DFT results

orthorhombic Ag₂GeSe₂S (No. 36) was studied in HSE06 with spin-orbit coupling where it matters, averaged at 300 K, over all directions, where its HSE06 mean hole effective mass mh* equals 1.03 m_e.
Within HSE06 with spin-orbit coupling where it matters, averaged at 300 K, trigonal Na₂ThAs₂ (No. 164) is found to have a HSE06 mean hole effective mass mh* of 0.58 m_e.
Within HSE06 with spin-orbit coupling where it matters, averaged at 300 K, over all directions, orthorhombic CaLa₂O₄ (No. 64) is found to have a HSE06 mean hole effective mass mh* of 1.95 m_e.